First-principles data

r2SCAN meta-GGA gives Ca5VO6 in C2/m a calculated energy band gap of 1.83 eV.
DFT (PBEsol) predicts that CdHgSSe in P3m1 has a calculated energy band gap of 0.00 eV.
HSE06 hybrid DFT predicts that K2AmCl8 in C2/m has a calculated energy band gap of 1.81 eV.
HSE06 hybrid DFT predicts that Tl3CrSn2Se6 in C2/m has a calculated energy band gap of 0.00 eV.
HSE06 hybrid DFT predicts that Sn2Ge2SeS3 in Pm has a calculated energy band gap of 1.13 eV.
r2SCAN meta-GGA predicts that Y8FeAg2 in C2/m has a calculated energy band gap of 0.00 eV.
r2SCAN meta-GGA predicts that CaInNbO5 in C2/c has a calculated energy band gap of 3.18 eV.
r2SCAN+D3(BJ) predicts that C4H12Br4FeAs in F-43m (at 3 GPa) has a calculated energy band gap of 1.57 eV.